With r²SCAN, we obtain for RhIrPt₇B (No. 160) a theoretical density of 19.54 g/cc, an E_coh per atom of 5.93 eV/atom and a DOS(E_F) of 1.50 per eV per atom.